Compound; Symmetry; Theory; Result; experiment
Ti3P-type Ta₃Ge; -; r2SCAN; "shear modulus 82.9 GPa; Young's modulus 220 GPa; Poisson ratio 0.33; density 14.8 g/cm³; hydrostatic bulk modulus 213 GPa; universal anisotropy index 0.20"; Ta3Ge (Fe3P type, I-4): density 14.83 g/cm³ (X-ray density, X-ray powder diffraction)
RuVLiSi; F4̄3m; r²SCAN shifted to the HSE06 gap; "direct absorption at 589 nm 93 per μm; efficiency of an ideal solar cell 0.5 μm thick by direct absorption 18.7 %"; -